Task: estimate the r2SCAN+rVV10, quasi-harmonic to first order, at constant pressure, with the electrons' part, if any result for Ca5Al2Bi6 in Pbam.
Answer: heat capacity at constant pressure at 300 K by r2SCAN 320 J/(mol K)

Task: estimate the r2SCAN, quasi-harmonic to first order, at constant pressure, with the electrons' part, if any result for Sn3ZrO8 in Pmn21, #31.
Answer: heat capacity at constant pressure at 300 K by r2SCAN 226 J/(mol K)

Task: estimate the r2SCAN, quasi-harmonic to first order, at constant pressure, with the electrons' part, if any result for NiGaAl2 in Pnma.
Answer: heat capacity at constant pressure at 300 K by r2SCAN 92.8 J/(mol K)

Task: estimate the r2SCAN, quasi-harmonic to first order, at constant pressure, with the electrons' part, if any result for NbLaO4 in P2/c, #13.
Answer: heat capacity at constant pressure at 300 K by r2SCAN 118.2 J/(mol K)